crystal & method & remark & hole barrier from the lower sheet into the upper [eV] \\
\hline
BiOBr on ZrSeS & r2SCAN+rVV10 with HSE06 band edges & this method failed a lab check: barrier for holes & 1.66 \\
SrFI on WSe2 & r2SCAN+rVV10 with HSE06 band edges & this method failed a lab check: barrier for holes & 1.97 \\